AlGa3P2Sb2 [Pm] was studied in PET-OMAD-S (machine-learned potential), where its aggregate compressional wave velocity VP equals 4.773 km s⁻¹, its shear sound speed (polycrystalline) equals 2.676 km s⁻¹ and its elastic Debye temperature θD equals 307.6 K. Within r2SCAN, ErPtSi (erbium platinum silicide) [Pnma, #62] is found to have an electric field gradient (EFG) Vzz at silicon nuclei of 2.52 ×10²¹ V/m² and an asymmetry parameter of the electric field gradient at Si of 0.14. Within r2SCAN, Zr5Mn4Ga intermetallic [Pmmm, #47] is found to have an electric field gradient (EFG) Vzz at gallium nuclei of -7.15 ×10²¹ V/m², an asymmetry parameter of the electric field gradient at Ga of 0.63, a Ga NQCC (absolute value) of 29.5 MHz and a highest zero-field quadrupole resonance frequency of the Ga nuclei of 15.7 MHz. TlScSb2O8 [Cmmm, #65] was studied in r2SCAN shifted to the HSE06 gap, where its computed absorption onset energy minus bandgap equals 0.76 eV, its energy at which direct absorption first reaches 10 per micrometre equals 4.26 eV, its α_direct at λ = 589 nm equals 0.00 per μm and its ideal solar cell efficiency for a 0.5 μm thick absorber with direct absorption only equals 1.2 %. Within r2SCAN, La2NSeF [C2/m, #12] is found to have a r.m.s. amplitude of vibration of lanthanum parallel to the a axis at 298 K of 0.092 Å, a root-mean-square displacement of lanthanum atoms along b at 298 K of 0.079 Å, a root mean square atomic displacement (La, ∥ c, 298 K) of 0.084 Å, a r.m.s. amplitude of vibration of nitrogen parallel to the a axis at 298 K of 0.089 Å, a root-mean-square displacement of nitrogen atoms along b at 298 K of 0.089 Å and a root mean square atomic displacement (N, ∥ c, 298 K) of 0.087 Å. Within r2SCAN+rVV10, CeAmPo6 [Amm2, #38] is found to have an enthalpy of formation of -0.9 eV per atom. Within r2SCAN+rVV10, CsNaGd2S4 (cesium sodium gadolinium sulfide) [R-3m, #166] is found to have an average volume per atom of 26 A^3/atom. CaxPb1−xSnO3 (x = 0.5)/KNbxSb1−xO3 (x = 0.25) on a (001) PrScO3 substrate was studied in a dielectric-dependent hybrid with spin–orbit coupling, where its VBM of Ca0.5Pb0.5SnO3 relative to KNb0.25Sb0.75O3 equals 0.877 eV, its computed bandgap of Ca0.5Pb0.5SnO3 equals 3.302 eV and its computed bandgap of KNb0.25Sb0.75O3 equals 2.754 eV. Mg3FeRh4 [Pmmm] was studied in r2SCAN (remark: metallic, and in good metals electrons carry most of the heat), where its ratio of bulk modulus to shear modulus equals 1.88, its longitudinal sound velocity equals 5.59 km s⁻¹, its shear sound velocity equals 3.12 km s⁻¹, its vm equals 3.47 km s⁻¹, its TD equals 425 K and its κL,min equals 1.1 W m⁻¹ K⁻¹. Ag2HgGeSeS3 [Pc, #7] was studied in r2SCAN+rVV10, where its enthalpy of formation equals -0.3 eV per atom. Within r2SCAN, Sc4P2SeS [I-4m2, #119] (remark: metallic, and in good metals electrons carry most of the heat) is found to have a ratio of bulk modulus to shear modulus of 1.44, a longitudinal sound velocity of 6.98 km s⁻¹, a shear sound velocity of 4.19 km s⁻¹, a vm of 4.64 km s⁻¹, a TD of 518 K and a κL,min of 1.2 W m⁻¹ K⁻¹. Within r2SCAN+rVV10 and r2SCAN, SrCa4Se5 (strontium calcium selenide) [C2/m, #12] is found to have a centre of the most intense infrared absorption band of 180 cm-1, an intensity of the strongest IR band of 800 km/mol, a total infrared intensity of 2778 km/mol and a highest polar LO phonon frequency of 260 cm-1. Rb3TlOs2O8 (rubidium thallium osmium oxide) [P-3m1, #164] was studied in HSE06, where its computed smallest direct gap equals 2.36 eV. Within r2SCAN, Y3O4Cl [Cmcm, #63] (at 600 K) is found to have a cubic-to-harmonic force ratio in percent at classical thermal displacements of 20, a Γ_4ph as a percentage of Γ_total for heat-carrying phonons of 20 and a coherences' conductivity κC as a percentage of total lattice thermal conductivity of 20. The (10-1) facet of Cs6GaSb3 (cesium gallium antimonide) [P2_1/m, #11] (terminated by Cs over 2 Cs, Sb, Cs and 2 Sb, from the bulk band edges) was studied in r2SCAN+rVV10, where its CBM depth below vacuum equals 0.9 eV. Cs2ThTe3 (cesium thorium telluride) [C2/m, #12] was studied in r2SCAN+rVV10, where its number of 5p electrons per cesium atom in filled states equals 6.0, its Cs 5p-band center vs. VBM (occupied states) equals -8.08 eV, its number of 6d electrons per thorium atom in filled states equals 2.3, its number of 5f electrons per thorium atom in filled states equals 0.6, its Th 5f-band center vs. VBM (occupied states) equals -0.52 eV and its number of 5s electrons per tellurium atom in filled states equals 1.7.